r²SCAN run on ScSe5 (Cmcm) finished: net moment = 0.00 μB per formula unit
r²SCAN run on tetragonal Mn2FeGeN (P4/mmm) finished: total spin moment per formula unit = 2.68 μB